RbNaCN$_{2}$ (No. 13); r²SCAN shifted to the HSE06 gap; refractive index at long wavelengths: 1.70; electronic permittivity: 2.88; refractive index at 589 nm: 1.73; birefringence at long wavelengths: 0.326; birefringence at 589 nm: 0.358; Abbe number: 31
InPaPd6 (P4/mmm, No. 123); r²SCAN; permittivity at 633 nm (ε1): 10; permittivity at 633 nm (ε2): 32
ScCuSn (No. 186); r²SCAN; density: 6.59 g/cm³; energy above competing phases: 18 meV/atom; cohesive energy: 4.32 eV/atom; states at Fermi level: 0.15 per eV per atom
Y$_{2}$PtGa$_{8}$ (No. 123); r²SCAN; states at Fermi level with spin-orbit coupling: 0.34 per eV per atom
TaNb$_{2}$Ag$_{6}$In$_{3}$ (No. 65); r²SCAN; density: 10.15 g/cm³; mean distance to the nearest neighbour: 2.920 Å; lattice constant a: 4.158 Å; lattice constant b: 12.33 Å; lattice constant c: 8.672 Å; mean distance from the Ag site to its 12 nearest neighbours: 2.971 Å
clinobarylite (BaBe$_{2}$Si$_{2}$O$_{7}$); r²SCAN; density: 4.01 g/cm³; energy above competing phases: -40 meV/atom; cohesive energy: 6.37 eV/atom [observed: BaBe2Si2O7 (barylite, Pna21): density 4.046 g/cm³]
LaScGe$_{2}$O$_{7}$ (No. 5), T = 600 K; r²SCAN; lattice thermal conductivity (a): 2.2 W/(m K); lattice thermal conductivity (b): 1.6 W/(m K); lattice thermal conductivity (c): 2.2 W/(m K)
V$_{3}$Mo$_{2}$Rh (No. 123), (1 0 1) surface plane, 5.7 Å thick; HISS (remark: doubtful: it includes the strain energy of another functional's geometry); surface energy: 3.15 J/m²
FrTl$_{2}$NbS$_{4}$ (No. 121), under uniaxial strain of -1.6% in the [110] direction; PBEsol; lowest optical phonon at the zone centre (negative if imaginary): 24.57 cm⁻¹; mean electronic relative permittivity: 5.849; long-wavelength refractive index (mean over directions): 2.418
W$_{2}$Be$_{17}$ (No. 166); r²SCAN; field gradient Vzz (W): 13.0 ×10²¹ V/m²; field gradient's asymmetry (W): 0.00
Hf$_{2}$Ti$_{4}$TaNb$_{2}$ (No. 2); r²SCAN; colour CIELAB (L*): 81; colour CIELAB (a*): 0.00; colour CIELAB (b*): 1; colour CIELAB (C*): 1
Cs$_{4}$AuI$_{2}$Cl (No. 10); r²SCAN+rVV10; calculated least direct gap: 3.66 eV; calculated band gap with spin-orbit coupling: 3.51 eV
indium niobate (InNbO$_{4}$) (No. 13); r²SCAN+rVV10; lattice thermal conductivity in its best direction at 300 K by the Boltzmann equation in r2SCAN: 13.00 W/(m K)
Ba2PrSbO6 (Fm-3m); r²SCAN; field gradient Vzz (Ba): 0.00 ×10²¹ V/m²; field gradient Vzz (Pr): 0.00 ×10²¹ V/m²; field gradient Vzz (Sb): 0.00 ×10²¹ V/m²; field gradient Vzz (O): 5.59 ×10²¹ V/m²; field gradient's asymmetry (O): 0.00; quadrupole coupling size (O): 3.46 MHz
barium zirconate (BaZrO$_{3}$) (No. 148); r²SCAN shifted to the HSE06 gap; refractive index at long wavelengths: 1.95; electronic permittivity: 3.80; refractive index at 589 nm: 1.98; birefringence at long wavelengths: 0.024; birefringence at 589 nm: 0.025; Abbe number: 40 [observed: BaZrO3 (Pm-3m): electronic permittivity 4]
sodium hexafluoroplatinate (Na$_{2}$PtF$_{6}$) (No. 150), mobile electrons; r²SCAN + SOC (remark: The electrons are so heavy that they may hop rather than move in bands, which the calculation assumes); Seebeck coefficient at 300 K (doping 1e+18 per cm³): -859 μV/K; Seebeck coefficient at 300 K (doping 1e+19 per cm³): -660 μV/K; Seebeck coefficient at 300 K (doping 1e+20 per cm³): -462 μV/K; Seebeck coefficient at 300 K (doping 1e+21 per cm³): -262 μV/K
Mg6Ir5Cu (Cmmm); r²SCAN; mean Bader basin volume (Mg): 4.9 Å³; mean Bader basin volume (Ir): 26.0 Å³; mean Bader basin volume (Cu): 17.8 Å³
Cu3O2F2 (P21/c); r²SCAN; energy above hull: 43 meV/atom; cohesive energy: 3.92 eV/atom; density: 5.43 g/cm³
NiAgSn$_{2}$ (No. 164); r²SCAN; colour CIELAB (L*): 81; colour CIELAB (a*): 1; colour CIELAB (b*): -2; colour CIELAB (C*): 2
AuCu$_{4}$ (No. 12), neutral vacancy on the copper sublattice, gold-rich, 30 atoms/cell; vdW-DF-cx (remark: doubtful: it includes the strain energy of another functional's geometry); defect formation energy: 1.28 eV
KIn$_{2}$GaBr$_{4}$ (No. 10); r²SCAN+rVV10; volume: 33.8 Å³ per atom
Ca$_{2}$Mn(AsO$_{4}$)$_{2}$·2H$_{2}$O (No. 2); r²SCAN+U shifted to the HSE06 gap; refractive index at 589 nm (at 14° from c): 1.73; refractive index at 589 nm (at 30° from a): 1.74; refractive index at 589 nm (at 32° from b): 1.74
C$_{10}$H$_{10}$F$_{4}$N$_{3}$NbO (No. 9); r²SCAN+rVV10; volume: 9.7 Å³ per atom
Ba$_{2}$LaSnS$_{5}$ (No. 36); r²SCAN + SOC (remark: The undoped crystal's own electrons and holes change the coefficient by 10 μV/K or more up to 10²¹ per cm³ at 300 K, up to 10²¹ at 600 K and up to 10²¹ at 900 K, and the second set's often at heavier doping and lower temperature too. Those values, of which some even have their sign reversed, hang on the overlap, and on giving electrons and holes the same relaxation time. r2SCAN can close a real gap. HSE06 gives these bands no gap); undoped conductivity over relaxation time (c, 300 K): 2.1 ×10¹⁸ per Ω m s; undoped conductivity over relaxation time (c, 600 K): 2.1 ×10¹⁸ per Ω m s; undoped conductivity over relaxation time (c, 900 K): 2.2 ×10¹⁸ per Ω m s
Mg$_{3}$Zn$_{2}$Al (No. 227); r²SCAN; nearest neighbours (Zn–Al): 2.62 Å; nearest neighbours (Mg–Zn): 2.83 Å
Sr$_{2}$Bi$_{2}$O$_{5}$ (No. 14); r²SCAN; mean longitudinal polar phonon: 47 meV
K$_{2}$GeCl$_{6}$ (No. 87); WC; calculated band gap: 1.96 eV
Y$_{8}$ZnC$_{4}$ (No. 12); r²SCAN; density: 4.80 g/cm³
C14 SrMg$_{2}$, (10$\bar{1}$0) surface plane, outermost layer Sr$_{2}$Mg, subsurface 2 Mg; r²SCAN; outer atoms move out from slab middle (Mg): -0.08 Å; outer atoms move out from slab middle (Sr): 0.01 Å
RhPtAu2 (P4mm); r²SCAN; sizes of spin moments (with spin-orbit coupling, Rh): 0.93 μB; sizes of spin moments (with spin-orbit coupling, Pt): 0.34 μB
HoPdSn (No. 189), (30$\bar{3}$2) surface plane; r²SCAN; work function: 3.84 eV
Hf$_{2}$PtZn (No. 123); r²SCAN; field gradient's asymmetry (Hf): 0.00; field gradient Vzz (Zn): 2.34 ×10²¹ V/m²; field gradient's asymmetry (Zn): 0.00